Calculated properties

At the r2SCAN meta-GGA level, PdAu2Bi3 intermetallic (space group Cmcm, No. 63) shows a formation energy per atom of -0.09 eV per atom.
According to r2SCAN+rVV10, the cesium tantalum sulfide CsTaS3 (space group P212121, No. 19) has a formation energy per atom of -1.37 eV per atom.
According to r2SCAN meta-GGA, NaCd(SCN)3 (space group P63/m, No. 176) has a formation energy per atom of -0.08 eV per atom.
According to GGA-PBEsol, Pd3In2CuSn2 intermetallic (space group Pmm2, No. 25) has a formation energy per atom of -0.23 eV per atom.
According to r2SCAN+rVV10, niobium tetraiodide (space group P21/c, No. 14) has a formation energy per atom of -0.55 eV per atom. Measurements on NbI4 (Cmc21) find a formation enthalpy of -260 kJ/mol.
At the r2SCAN meta-GGA level, the erbium hafnium oxide Er4Hf3O12 (space group P-1, No. 2) shows a formation energy per atom of -3.94 eV per atom.
According to r2SCAN+rVV10, TlBiO2 (space group P21/m) has a formation energy per atom of -1.07 eV per atom.
At the r2SCAN meta-GGA level, the thorium iridium boride ThIr3B (space group Pm-3m, No. 221) shows a formation energy per atom of -0.69 eV per atom.